Computed values

BiSb$_7$Te$_{12}$ (R3m, rhombohedral) was studied in PET-OMat-S+D3(BJ) (machine-learned potential), where its cell volume V (hexagonal axes, 60 atoms) equals 1932 Å³.
Within SevenNet-l3i5 (machine-learned potential), Zr$_3$N (P6$_3$22, hexagonal) is found to have a cell volume V of 148.0 Å³, a number of atoms in the cell of 8 and a volume per atom of 18.49 Å³.
Within r2SCAN+rVV10, Li4Mn2N2S (I4/mmm) is found to have a cell volume V (18 atoms) of 206.3 Å³.
FeCo2Pt (Pmm2) was studied in MACE-MPA-0 (machine-learned potential), where its cell volume V (4 atoms) equals 50.60 Å³ and its volume per atom equals 12.65 Å³.
Hf$_4$Zr$_4$CN (C2/m, monoclinic) was studied in PET-OMAD-S (machine-learned potential), where its cell volume V equals 367.4 Å³, its number of formula units Z equals 2 and its volume per atom equals 18.37 Å³.
Within r2SCAN+rVV10, Sr$_3$Sc$_4$O$_9$ (R3, rhombohedral) is found to have a cell volume V (hexagonal axes) of 651.4 Å³ and a number of atoms in the cell of 48.
Within rev-vdW-DF2, ordered IrI2.5Br0.5 (Cm) is found to have a cell volume V of 527.2 Å³, a number of atoms in the cell of 16 and a volume per atom of 32.95 Å³.
Within r2SCAN, Y$_6$ZnIn (I4/mmm, tetragonal) is found to have a cell volume V (Z = 2) of 464.8 Å³.
Within PET-OMat-S (machine-learned potential), Sc3Fe2Ru6Ni (R-3m) is found to have a cell volume V (hexagonal axes, Z = 3) of 558.4 Å³.
LiGaH (R-3m, rhombohedral) was studied in r2SCAN (remark: doubtful), where its cell volume V (hexagonal axes, 18 atoms) equals 249.0 Å³.
Within r2SCAN+rVV10, U$_2$PtSb$_4$ (P-4m2, tetragonal) is found to have a cell volume V (7 atoms) of 180.5 Å³.
Within PET-OMAD-S (machine-learned potential), KAuS (Pnma) is found to have a cell volume V (Z = 4) of 368.3 Å³.
Within r2SCAN, Cs2Sn2O3 (I213) is found to have a cell volume V of 732.8 Å³ and a number of formula units Z of 4.
TaVC (P-3m1, trigonal) was studied in SCAN, where its cell volume V (Z = 2) equals 73.44 Å³.
AuIn2 (Fm-3m) was studied in revPBE+D3(BJ), where its cell volume V equals 280.8 Å³, its number of atoms in the cell equals 12 and its volume per atom equals 23.40 Å³.
Within MACE-MPA-0 (machine-learned potential), Mg$_2$Zn$_3$Se$_4$Te (Imm2, orthorhombic) is found to have a cell volume V (20 atoms) of 525.9 Å³.
Hg$_4$S$_2$SeTe (P3m1, trigonal) was studied in PBEsol (remark: doubtful), where its cell volume V equals 228.5 Å³ and its number of formula units Z equals 1.
Within r2SCAN, ordered SrGa$_{0.5}$Al$_{0.5}$ (R3m, rhombohedral) is found to have a cell volume V (hexagonal axes, 12 atoms) of 425.9 Å³.
Within r2SCAN+D3(BJ)-ATM, MAX-phase V$_2$CGe is found to have a cell volume V (8 atoms) of 92.98 Å³.
Sr$_2$Co(BO$_3$)$_2$ (C2/m, monoclinic) was studied in r2SCAN, where its cell volume V equals 500.7 Å³ and its number of atoms in the cell equals 44.
Within r2SCAN+rVV10, GaSe (I4/mcm, tetragonal) is found to have a cell volume V of 370.6 Å³ and a number of atoms in the cell of 16.
TiVC$_2$ (R-3m, rhombohedral) was studied in PBE, where its cell volume V (hexagonal axes, Z = 3) equals 114.4 Å³.
Within HSE06, V$_4$C$_3$ (C2/m, monoclinic) is found to have a cell volume V (14 atoms) of 135.2 Å³.
HfRhPtAl (I-4m2) was studied in optB86b-vdW, where its cell volume V (8 atoms) equals 126.0 Å³ and its volume per atom equals 15.75 Å³.
Within MACE-MPA-0 (machine-learned potential), Zr4GaB (P4/mcc) is found to have a cell volume V (12 atoms) of 223.0 Å³.
Within MACE-MPA-0 (machine-learned potential), CuCo$_3$Al$_2$ (P4/mmm, tetragonal) is found to have a cell volume V (6 atoms) of 69.49 Å³.
Within revTPSS, Nb$_2$GaC MAX phase (P6$_3$/mmc, hexagonal) is found to have a cell volume V (Z = 2) of 115.0 Å³.
Hf$_5$Ti$_2$N$_8$ (Cmcm, orthorhombic) was studied in r2SCAN, where its cell volume V (Z = 4) equals 673.8 Å³.
Within r2SCAN, Re3N (P-6m2) is found to have a cell volume V (Z = 1) of 48.86 Å³.
Within rVV10, AgAlP$_2$Se$_5$S (P1, triclinic) is found to have a cell volume V of 237.9 Å³ and a number of formula units Z of 1.
Within r2SCAN+rVV10, SrBeF4 (Fddd) is found to have a cell volume V of 634.1 Å³, a number of atoms in the cell of 48 and a volume per atom of 13.21 Å³.
orthorhombic GeS2 (Fdd2) was studied in LDA, where its cell volume V equals 1724 Å³ and its number of formula units Z equals 24.